DFT results

compound & space group & case & functional & remark & result \\
\hline
Sr3CaRh & C2221 & - & r2SCAN+rVV10 & - & absorption cross section per particle volume (C_abs/V) for a small sphere immersed in water, 400 to 700 nm 44 μm²/μm³; absorption cross section per particle volume (C_abs/V) for a small sphere immersed in water, 700 to 1350 nm 8.7 μm²/μm³ \\
W2Se3S & P-6m2 & - & r2SCAN with spin–orbit coupling & The undoped crystal's own electrons and holes change the coefficient by 10 μV/K or more up to 10¹⁸ per cm³ at 600 K and up to 10¹⁹ at 900 K, and the second set's often at heavier doping and lower temperature too. Those values, of which some even have their sign reversed, hang on the gap, and on giving electrons and holes the same relaxation time. r2SCAN usually makes a gap too narrow. HSE06 gives these bands a gap of 0.77 eV & intrinsic S at room temperature (DOS scattering model) -613 uV/K; intrinsic S at T = 600 K (DOS scattering model) -392 uV/K; intrinsic S at T = 900 K (DOS scattering model) -290 uV/K \\
Sr5Sn3 & I4/mcm & - & r2SCAN meta-GGA & - & average vibrational frequency of the strontium atoms 92 cm-1; average vibrational frequency of the tin atoms 89 cm-1 \\
Ba2AmOsO6 & Fm-3m & - & r2SCAN meta-GGA & - & plasma energy 0.56 eV; r.m.s. Fermi speed 1.72 ×10⁵ m/s; ρ_0λ product 302 ×10⁻¹⁶ Ω m²; transport spin polarization P_t 100 % \\
Y3PtAuAgIn3 & P3 & neutral antisite silver on the indium sublattice, 27-atom cell & HSE06 hybrid DFT & doubtful & density of states N(E) averaged over approximately E_F ± 0.4 eV 0.394 states/eV per atom \\
amorphous Mo77Fe23 & - & - & r2SCAN meta-GGA & a learned potential made the glass; some cells are partly ordered; this method failed its lab check & phononic thermal conductivity k_ph at room temperature 0.79 W/m-K \\
K3PbCu2F9 & P-3m1 & - & HSE06 hybrid DFT & - & max. abs. magnetic moment per Cu atom (within atomic spheres) 0.85 μ_B \\
K2BaSnTe4 & I-42m & - & r2SCAN+rVV10 & - & shear modulus G 6 GPa; modulus of elasticity in tension 16 GPa \\
La2CoCu & Amm2 & - & r2SCAN meta-GGA & - & plasma energy 1.99 eV; r.m.s. Fermi speed 2.29 ×10⁵ m/s; ρ_0λ product 30.3 ×10⁻¹⁶ Ω m²; minimum plasma frequency 1.67 eV; maximum Drude plasma frequency 2.42 eV; best-axis ρλ 21.6 ×10⁻¹⁶ Ω m² \\
GeO2 & P3121 & Cr_i diffusion, α-quartz, 3+ charge state, unpaired electrons: 3 & HSE06 hybrid DFT & - & migration barrier height along [0 0 1] 0.66 eV \\
Ge(100)/In2S3(001) & - & - & r2SCAN+rVV10 with HSE06 band edges & - & VBO (Ge relative to In2S3) 2.09 eV; CBO (Ge relative to In2S3) 0.825 eV \\
Ag3BiSe4 & C2/m & - & DFT (PBEsol) & without LO-TO splitting & maximum zone-center phonon frequency (no LO-TO splitting) 195 cm-1 \\